DFT results

formula  symmetry  case  functional  remark  conduction band minimum below the vacuum level [eV]
Ag2Zr(SeO3)2F2(010) surface  #64  outermost layer AgO, subsurface Se, from the bulk band edges  HSE  -  2.1
SrGe7P12  R-3  (11-20) surface, ending in Ge over P, from the bulk band edges  r²SCAN  -  3.7
ordered GaSb0.25As0.75(100) surface  #215  outermost layer a half layer of As, subsurface 2 Ga, from the bulk band edges  r²SCAN+rVV10  -  4.6
MgS  R3m  (01-12) surface, ending in half a plane of S over Mg, S, Mg and S, from the bulk band edges  HSE  -  2.9
InGaAl2O6(001) surface  #15  7.8 Å thick film  r²SCAN  -  5.0
LaInPO(01-12) surface  #166  outermost layer In, subsurface P, from the bulk band edges  r²SCAN  -  2.3
BaCaMgF6(10-10) surface  #163  outermost layer Mg (out of CaMg), subsurface 2 F, 2 F, Ca (out of CaMg) and 2 F, from the bulk band edges  r²SCAN  -  1.2
CrTiWO6(110) surface  #102  outermost layer O (out of 3 O), subsurface 2 O (out of 3 O) and Cr2Ti2W2O6, from the bulk band edges  HSE  -  5.1
MgZrN2(101) surface  #141  16.0 Å thick film  HSE  -  2.7
K2TiF5  Pnma  (101) surface, ending in 2 K over KF2, from the bulk band edges  r²SCAN+U  -  0.9
Ba3V2O8  R-3m  (01-12) surface, ending in O over Ba, from the bulk band edges  HSE  -  1.4
As2SeS2(110) surface  #14  outermost layer As, subsurface Se, from the bulk band edges  r²SCAN+rVV10  -  4.2
calcite CaCO3  R-3c  (0001) surface, ending in half a plane of Ca over CO3, from the bulk band edges  HSE  -  -0.4
SrZnCl4(001) surface  #88  10.7 Å thick film  r²SCAN  -  2.7
Te2Se  -  ultrathin sheet, double layer, interlayer rotation 180°, Te at the Se top site  r²SCAN+rVV10  doubtful  5.4
PtSi3P2(20-3) surface  #1  outermost layer PtSi2P, subsurface SiP, from the bulk band edges  r²SCAN  -  4.5
CuCd2GaSe4(110) surface  #121  outermost layer Cd2Se2, subsurface CuGaSe2, from the bulk band edges  HSE  -  4.5
ordered CdS0.5Se0.5(110) surface  #122  4.2 Å thick film  HSE  -  3.5
BiCoO(AsO4)  #2  (010) facet, outermost layer a half layer of O, subsurface Co, from the bulk band edges  HSE  -  3.2
Sr2MnSi2O7(110) surface  #113  outermost layer a half layer of Mn, subsurface 2 O, from the bulk band edges  r²SCAN+U  -  1.3
CaMnP2O7(110) surface  #2  outermost layer 2 O, subsurface Mn, from the bulk band edges  HSE  -  1.9
Ag2CdSiTe4(100) surface  #121  9.4 Å thick film  HSE  -  4.6
Cs2PdI2Cl4(100) surface  #139  16.1 Å thick film  TM  -  5.1
ScVPt2Sn2(010) surface  #31  outermost layer ScSn, subsurface Pt, from the bulk band edges  r²SCAN  -  3.9